| compound | symmetry | functional | remark | result |
|---|---|---|---|---|
| Ca₂RuAlO₆ | Fm-3m | HSE06 | not the ground state | total spin moment per formula unit 3.0 μB |
| neodymium hafnate pyrochlore | - | HSE06 | 4f moments left out | net moment 0.00 μB/formula unit |
| Rb₂AgAsS₄ | P-1 | r²SCAN | - | net magnetic moment 0.00 μB per formula unit |
| RbNa₂Ag₃P₂ | R-3m | optB86b-vdW | - | net moment per formula unit 0.00 μB |